{"formula": "Na3RhH6", "sg": "Pnma, #62", "xc": "DFT (r2SCAN)", "r.m.s. amplitude of vibration of sodium parallel to the a axis at 298 K [Å]": 0.158, "b-axis RMS displacement of Na at 298 K [Å]": 0.148, "Na c-axis RMS displacement at 298 K [Å]": 0.143, "r.m.s. amplitude of vibration of rhodium parallel to the a axis at 298 K [Å]": 0.100, "b-axis RMS displacement of Rh at 298 K [Å]": 0.100, "Rh c-axis RMS displacement at 298 K [Å]": 0.097}
{"formula": "cubic TaN (100) on top of rhombohedral RbLuS2 (10-14)", "xc": "r2SCAN+rVV10", "remark": "this method failed a lab check: work of separation", "work of separation per unit area [J/m^2]": 0.904}
{"formula": "IrCu5", "sg": "R32, #155", "case": "-2.25% biaxial (10-10) strain at constant perpendicular cell length", "xc": "DFT-PBEsol", "mean density of states in a window of roughly ±0.2 eV centred on EF [states/eV per atom]": 0.463, "strain-induced change in total energy [meV atom⁻¹]": 17.46, "mean in-plane stress σ∥ (positive = tensile) [GPa]": -11.08}
{"formula": "Hf2CuSi2", "sg": "C2/m, #12", "xc": "DFT (r2SCAN)", "plasma frequency [eV]": 3.45, "square root of the mean-square Fermi velocity [×10⁵ m/s]": 4.51, "electrical resistivity times electron MFP [×10⁻¹⁶ Ω m²]": 19.7, "min. plasma freq. [eV]": 3.14, "maximum plasma energy ħω_p [eV]": 3.90, "ρλ product along the best axis [×10⁻¹⁶ Ω m²]": 16.5}